Simulation summary

* amorphous Ga17Te77Se6 (at.%): r²SCAN+rVV10 (remark: a learned potential made the glass) vibrational entropy at 300 K 5.79 k_B per atom, zero-point energy 19.3 meV/atom
* amorphous Co64Nb14P22 (at.%): r²SCAN (remark: a learned potential made the glass) vibrational entropy at 300 K 3.32 k_B per atom, zero-point energy 41.4 meV/atom
* amorphous La2O3–ZrO2–TeO2 (36.1 mol% La2O3, 54.4 mol% ZrO2, 9.5 mol% TeO2): r²SCAN+rVV10 (remark: a learned potential made the glass) vibrational entropy at 300 K 2.80 k_B per atom, zero-point energy 57.4 meV/atom
* amorphous HfO2–Al2O3–Sc2O3 (54 mol% HfO2, 24.1 mol% Al2O3, 21.9 mol% Sc2O3): r²SCAN+rVV10 (remark: a learned potential made the glass) vibrational entropy at 300 K 2.09 k_B per atom, zero-point energy 75.1 meV/atom
* amorphous Si58Al42 oxynitride with 55% N: r²SCAN+rVV10 (remark: a learned potential made the glass) vibrational entropy at 300 K 1.41 k_B per atom, zero-point energy 103 meV/atom
* an amorphous solid of 71.0% In2O3, 29.0% ZnO by moles: r²SCAN+rVV10 (remark: a learned potential made the glass) vibrational entropy at 300 K 2.73 k_B per atom, zero-point energy 59.0 meV/atom
* amorphous W67B33 (at.%): r²SCAN (remark: a learned potential made the glass) vibrational entropy at 300 K 3.28 k_B per atom, zero-point energy 51.9 meV/atom
* amorphous HfO2–SiO2–GeO2 (75 mol% HfO2, 13 mol% SiO2, 12 mol% GeO2): r²SCAN+rVV10 (remark: a learned potential made the glass) vibrational entropy at 300 K 2.31 k_B per atom, zero-point energy 73.7 meV/atom
* amorphous Ni66Si34 (at.%): r²SCAN (remark: a learned potential made the glass) vibrational entropy at 300 K 3.26 k_B per atom, zero-point energy 43.2 meV/atom
* amorphous Si95Sr5 oxynitride with 48% N: r²SCAN+rVV10 (remark: a learned potential made the glass) vibrational entropy at 300 K 1.46 k_B per atom, zero-point energy 106 meV/atom
* amorphous TiO2–Al2O3 (67.5 mol% TiO2, 32.5 mol% Al2O3): r²SCAN+rVV10 (remark: a learned potential made the glass) vibrational entropy at 300 K 1.78 k_B per atom, zero-point energy 82.7 meV/atom
* amorphous Zr29Ti28Sr23Si20 oxide: r²SCAN+rVV10 (remark: a learned potential made the glass) vibrational entropy at 300 K 2.27 k_B per atom, zero-point energy 74.7 meV/atom